## AsIn3S3 in R3m
DFT (r2SCAN) results
density: 4.59 g/cm³
energy relative to the most stable decomposition products: 28 meV per atom
E_coh: 3.32 eV atom⁻¹

## GaPdSc2 in Pmma
DFT (r2SCAN) results
density: 6.03 g/cm³

## antiperovskite CSnY3
DFT (PBEsol) results
density: 5.848 g/cm³
average nearest-neighbour interatomic distance: 2.616 Å
unit-cell edge length a: 4.833 Å
mean Sn-site bond distance (CN = 12): 3.417 Å

## PtC2O4N3H8Cl2 in P-1
r2SCAN+rVV10 results
density: 3.26 g/cm³
energy relative to the most stable decomposition products: 515 meV per atom
E_coh: 3.76 eV atom⁻¹

## N3Y2Zr in Immm
DFT (r2SCAN) results
density: 6.33 g/cm³
energy relative to the most stable decomposition products: 14 meV per atom
E_coh: 6.68 eV atom⁻¹
DOS at EF: 0.19 per eV per atom

## Th(TeO3)2 in P21/c
r2SCAN+rVV10 results
density: 6.97 g/cm³
energy relative to the most stable decomposition products: 51 meV per atom
E_coh: 5.29 eV atom⁻¹
experiment: Th(TeO3)2 (cubic): density 5.95 g/cm³ (X-ray density, powder X-ray diffraction)

## Na2W2O7 (disodium ditungstate) in Cmc21
DFT (r2SCAN) results
density: 6.32 g/cm³
E_coh: 5.78 eV atom⁻¹

## AlB2-type beryllium diboride
DFT (r2SCAN) results
density: 2.38 g/cm³
energy relative to the most stable decomposition products: 253 meV per atom
E_coh: 5.25 eV atom⁻¹
DOS at EF: 0.15 per eV per atom
experiment: BeB2 (phase not stated): density 2.42 g/cm³ (pycnometry)

## AgCu2F8Sn in C2/m
DFT (r2SCAN) results
density: 4.97 g/cm³

## PtInSi2 in P-1
DFT (r2SCAN) results
density: 8.06 g/cm³
E_coh: 4.68 eV atom⁻¹
DOS at EF: 0.211 per eV per atom

## FeO5PdSb in Cc
r2SCAN+U+rVV10 results
density: 6.41 g/cm³
energy relative to the most stable decomposition products: 157 meV per atom

## Cu2ZnTiS4 in I-42m
hybrid DFT (HSE06) results
density: 3.981 g/cm³
average nearest-neighbour interatomic distance: 2.300 Å
unit-cell edge length a: 5.384 Å
lattice parameter c: 10.61 Å
mean Zn-site bond distance (CN = 4): 2.359 Å

## HIn2K5LiNS5 in Cc
r2SCAN+rVV10 results
density: 2.67 g/cm³
energy relative to the most stable decomposition products: 65 meV per atom
E_coh: 3.33 eV atom⁻¹

## Co15Ni2Pd in P-31m
DFT (r2SCAN) results
density: 9.28 g/cm³
E_coh: 4.65 eV atom⁻¹
DOS at EF: 0.79 per eV per atom

## Ni4RuTa3Te4 in P2/m
r2SCAN+rVV10 results
density: 10.08 g/cm³
energy relative to the most stable decomposition products: 49 meV per atom
E_coh: 5.47 eV atom⁻¹
DOS at EF: 0.49 per eV per atom

## Al3BC in P63mc
DFT (r2SCAN) results
density: 2.84 g/cm³
energy relative to the most stable decomposition products: 31 meV per atom
E_coh: 5.08 eV atom⁻¹